Simulation summary

Crystal; Symmetry; Method; Result
In2GaAlSb3As; P1; DFT-PBEsol; "cell volume 238.9 Å³; number of atoms in the cell 8"
TiGeSi; Fdd2; DFT-r2SCAN; "volume of the unit cell 357.1 Å³; number of atoms in the cell 24"
anti-CdCl2-type caesium oxide; -; DFT-PBEsol; cell volume V (hexagonal axes, 9 atoms) 304.1 Å³
Cd3Zn2TeSe4; Imm2; HSE06+D3; "cell volume 526.0 Å³; number of formula units Z 2"
thallium iron fluoride TlFeF6; R-3; DFT-HSE06; volume of the conventional unit cell (hexagonal axes, Z = 3) 368.4 Å³
HfZrNO; R3m; DFT-PBE; unit cell volume (hexagonal axes, Z = 3) 143.9 Å³
sodium lithium oxide NaLi7O4; Cm; SevenNet-l3i5+D3(BJ) (machine-learned potential); "unit cell volume 207.1 Å³; number of formula units Z 2; volume per atom 8.629 Å³"
Cs2SCl6; Fm-3m; DFT-PBEsol; volume of the unit cell (Z = 4) 1048 Å³
In2AlSbAs2; I-4m2; DFT-PBE; "cell volume 353.7 Å³; number of formula units Z 2; volume per atom 29.48 Å³"
C8H15NO2; P-1; r2SCAN+rVV10; unit cell volume (Z = 2) 378.0 Å³
Pd6Si2Ge; P-6; MACE-MPA-0 (machine-learned potential); unit cell volume (Z = 1) 133.1 Å³
cesium sodium plutonium bromide Cs2NaPuBr6; Fm-3m; r2SCAN+rVV10; "volume of the unit cell 1460 Å³; number of atoms in the cell 40"
rock-salt NbC; Fm-3m; DFT-PBE; "unit cell volume 90.34 Å³; number of formula units Z 4; volume per atom 11.29 Å³"
trirutile copper(II) tantalate; -; DFT-r2SCAN; "unit-cell volume (Z = 2) 205.9 Å³; volume per atom 11.44 Å³"
MnFeO2(OH); Pbcn; r2SCAN+U+rVV10; unit cell volume (Z = 8) 464.2 Å³
Gd4GaSbS9; Aea2; DFT-r2SCAN; "unit cell volume 2705 Å³; number of atoms in the cell 120"